* WScSrBaO5N (Imm2), (211) facet: r²SCAN surface energy 1.22 J/m²
* L12 Mn3Ge, (111) facet: r²SCAN surface energy 1.33 J/m²